{"formula": "delafossite AgO2Rh", "case": "at 300 K", "xc": "r2SCAN", "median free path (heat carriers) [nm]": 91, "median speed (heat carriers) [km/s]": 3.5, "median lifetime (heat carriers) [ps]": 22}
{"formula": "As2O6PuRb2", "sg": "No. 164", "xc": "r2SCAN+U", "energy above hull [meV/atom]": 54, "density [g/cm³]": 4.82}